DFT results

compound & method & remark & p-type Schottky barrier [eV] \\
\hline
hexagonal thulium(0001)/rhombohedral gallium fluoride (0001) contact & r2SCAN+rVV10 with HSE06 band edges & this method failed a lab check: a barrier's change between two metals on one substrate; 4f levels left out & 7.57 \\